Calculated properties

| crystal | space group | system | functional | share of O p at the top of a free layer's filled states [%] | share of Pb s at the top of a free layer's filled states [%] | share of Pb p at the top of a free layer's filled states [%] | share of Te s at the top of a free layer's filled states [%] | share of Te p at the top of a free layer's filled states [%] | share of Bi s at the bottom of a free layer's empty states [%] |
|---|---|---|---|---|---|---|---|---|---|
| tetragonal CuBiPbO₂Te | P4/nmm | orbitals: Bi Cu O Pb Te | r²SCAN+rVV10 | 1 | 0.00 | 0.00 | 0.00 | 70 | 0.00 |